Simulation summary

Mg_Y in tetragonal yttrium oxyfluoride was studied in r2SCAN with HSE06 band edges (remark: further charges may be stable), where its zero-phonon transition energy for electron capture by the q = 0 defect equals 5.24 eV, its relaxation energy for electron capture in charge state 0 equals 1.69 eV, its mean phonon energy Eph for capture of an electron by the 0 charge state equals 52 meV, its lower limit on the Huang–Rhys factor for electron capture by a center of charge 0 equals 32.3, its classical barrier height Eb for radiationless electron capture at defect charge 0 equals 1.86 eV and its Eem (radiative e⁻ capture, initial charge 0) equals 3.55 eV.
Va_O in orthorhombic Sr2GeO4 (strontium orthogermanate) (Fddd) was studied in r2SCAN with HSE06 band edges (remark: further charges may be stable), where its zero-phonon transition energy for electron capture by the q = +2 defect equals 2.63 eV, its relaxation energy for electron capture in charge state +2 equals 1.92 eV, its mean phonon energy Eph for capture of an electron by the +2 charge state equals 14 meV, its lower limit on the Huang–Rhys factor for electron capture by a center of charge +2 equals 139.2 and its classical barrier height Eb for radiationless electron capture at defect charge +2 equals 0.07 eV.
Interstitial O in SrGeO3 (P-1) was studied in r2SCAN with HSE06 band edges, where its zero-phonon transition energy for electron capture by the q = -1 defect equals 2.97 eV, its relaxation energy for electron capture in charge state -1 equals 1.56 eV, its mean phonon energy Eph for capture of an electron by the -1 charge state equals 56 meV, its lower limit on the Huang–Rhys factor for electron capture by a center of charge -1 equals 27.9, its classical barrier height Eb for radiationless electron capture at defect charge -1 equals 0.32 eV and its Eem (radiative e⁻ capture, initial charge -1) equals 1.41 eV.
Within r2SCAN with HSE06 band edges, Sm on Y's site in YAl3N4 (Cm) is found to have a zero-phonon transition energy for electron capture by the q = +1 defect of 3.34 eV, a relaxation energy for electron capture in charge state +1 of 0.74 eV, a mean phonon energy Eph for capture of an electron by the +1 charge state of 66 meV, a lower limit on the Huang–Rhys factor for electron capture by a center of charge +1 of 11.1, a classical barrier height Eb for radiationless electron capture at defect charge +1 of 2.31 eV and an Eem (radiative e⁻ capture, initial charge +1) of 2.61 eV.
Si_i in orthorhombic BaSiN2 (Cmce) was studied in r2SCAN with HSE06 band edges (remark: further charges may be stable), where its zero-phonon line for hole capture in charge state 0 equals 2.58 eV, its reorganization energy for hole capture by the q = 0 defect equals 0.56 eV, its luminescence peak if a centre of charge 0 captures a hole radiatively equals 2.02 eV and its luminescence band width at 300 K for capture of a hole by the defect with charge 0 equals 0.49 eV.
Within r2SCAN with HSE06 band edges, Ga vacancy in Ga7BN8 (Cm) (site 4b at 0.34 0.24 0.17) (remark: further charges may be stable) is found to have a zero-phonon transition energy for electron capture by the q = +1 defect of 1.83 eV, a relaxation energy for electron capture in charge state +1 of 0.94 eV, a mean phonon energy Eph for capture of an electron by the +1 charge state of 141 meV, a lower limit on the Huang–Rhys factor for electron capture by a center of charge +1 of 6.7, a classical barrier height Eb for radiationless electron capture at defect charge +1 of 0.21 eV and an Eem (radiative e⁻ capture, initial charge +1) of 0.89 eV.
Within DD-RSH-CAM, P_W in 2H-tungsten diselenide is found to have a zero-phonon transition energy for electron capture by the q = 0 defect of 0.97 eV, a relaxation energy for electron capture in charge state 0 of 0.04 eV, an Eem (radiative e⁻ capture, initial charge 0) of 0.93 eV and an emission FWHM at 300 K for electron capture in charge state 0 of 0.11 eV.
In_Ta in monoclinic indium tantalate was studied in r2SCAN with HSE06 band edges (remark: further charges may be stable), where its zero-phonon transition energy for electron capture by the q = -1 defect equals 3.50 eV, its relaxation energy for electron capture in charge state -1 equals 1.08 eV, its mean phonon energy Eph for capture of an electron by the -1 charge state equals 51 meV, its lower limit on the Huang–Rhys factor for electron capture by a center of charge -1 equals 21.3, its classical barrier height Eb for radiationless electron capture at defect charge -1 equals 1.37 eV and its Eem (radiative e⁻ capture, initial charge -1) equals 2.43 eV.
Va_P in rhombohedral CdInPS (R3m) was studied in r2SCAN+rVV10 with HSE06 band edges (remark: further charges may be stable), where its zero-phonon line for hole capture in charge state 0 equals 1.03 eV, its reorganization energy for hole capture by the q = 0 defect equals 0.46 eV, its mean phonon energy ħω for hole capture at q = 0 equals 15 meV, its lower-bound Huang-Rhys factor for capture of a hole by the defect with charge 0 equals 30.0, its classical activation energy for non-radiative capture of a hole by the defect with charge 0 equals 0.17 eV and its luminescence peak if a centre of charge 0 captures a hole radiatively equals 0.57 eV.
Al vacancy in BaAl4S7 (Pmn21) (site 4b at 0.25 0.18 0.42) was studied in r2SCAN with HSE06 band edges, where its zero-phonon transition energy for electron capture by the q = -2 defect equals 2.37 eV, its relaxation energy for electron capture in charge state -2 equals 0.52 eV, its mean phonon energy Eph for capture of an electron by the -2 charge state equals 38 meV, its lower limit on the Huang–Rhys factor for electron capture by a center of charge -2 equals 13.8, its classical barrier height Eb for radiationless electron capture at defect charge -2 equals 1.63 eV and its Eem (radiative e⁻ capture, initial charge -2) equals 1.85 eV.
Within r2SCAN with HSE06 band edges, Li_i in alpha-gallium phosphate (remark: further charges may be stable) is found to have a zero-phonon line for hole capture in charge state 0 of 5.04 eV, a reorganization energy for hole capture by the q = 0 defect of 2.49 eV, a mean phonon energy ħω for hole capture at q = 0 of 53 meV, a lower-bound Huang-Rhys factor for capture of a hole by the defect with charge 0 of 47.2, a classical activation energy for non-radiative capture of a hole by the defect with charge 0 of 0.65 eV and a luminescence peak if a centre of charge 0 captures a hole radiatively of 2.55 eV.
Sc_i in orthorhombic CaSc2S4 (Pnma) was studied in r2SCAN with HSE06 band edges (remark: further charges may be stable), where its zero-phonon line for hole capture in charge state +2 equals 1.53 eV, its reorganization energy for hole capture by the q = +2 defect equals 0.34 eV, its mean phonon energy ħω for hole capture at q = +2 equals 40 meV, its lower-bound Huang-Rhys factor for capture of a hole by the defect with charge +2 equals 8.5, its classical activation energy for non-radiative capture of a hole by the defect with charge +2 equals 1.04 eV and its luminescence peak if a centre of charge +2 captures a hole radiatively equals 1.19 eV.
Interstitial Cu in β-B2O3 (Cmc21) was studied in r2SCAN with HSE06 band edges (remark: further charges may be stable), where its zero-phonon transition energy for electron capture by the q = +2 defect equals 8.43 eV, its relaxation energy for electron capture in charge state +2 equals 1.26 eV, its Eem (radiative e⁻ capture, initial charge +2) equals 7.17 eV and its emission FWHM at 300 K for electron capture in charge state +2 equals 0.87 eV.
Ba vacancy in Ba3Sn2O7 (I4/mmm) (site 4e at 0 0 0.19) was studied in r2SCAN with HSE06 band edges (remark: further charges may be stable), where its zero-phonon transition energy for electron capture by the q = -1 defect equals 2.44 eV, its relaxation energy for electron capture in charge state -1 equals 0.89 eV, its mean phonon energy Eph for capture of an electron by the -1 charge state equals 48 meV, its lower limit on the Huang–Rhys factor for electron capture by a center of charge -1 equals 18.7, its classical barrier height Eb for radiationless electron capture at defect charge -1 equals 0.67 eV and its Eem (radiative e⁻ capture, initial charge -1) equals 1.55 eV.
Within r2SCAN with HSE06 band edges, Nb_U in orthorhombic PbUO2(SeO3)2 (Pmc21) (remark: further charges may be stable) is found to have a zero-phonon transition energy for electron capture by the q = 0 defect of 2.28 eV, a relaxation energy for electron capture in charge state 0 of 1.15 eV, a mean phonon energy Eph for capture of an electron by the 0 charge state of 54 meV, a classical barrier height Eb for radiationless electron capture at defect charge 0 of 0.28 eV, an Eem (radiative e⁻ capture, initial charge 0) of 1.13 eV and an emission FWHM at 300 K for electron capture in charge state 0 of 0.67 eV.
Mg_Ti in monoclinic MgTi2O2(PO4)2 (P21/c) was studied in r2SCAN with HSE06 band edges, where its zero-phonon transition energy for electron capture by the q = -1 defect equals 2.89 eV, its relaxation energy for electron capture in charge state -1 equals 1.76 eV, its mean phonon energy Eph for capture of an electron by the -1 charge state equals 66 meV, its lower limit on the Huang–Rhys factor for electron capture by a center of charge -1 equals 26.5, its classical barrier height Eb for radiationless electron capture at defect charge -1 equals 0.18 eV and its Eem (radiative e⁻ capture, initial charge -1) equals 1.12 eV.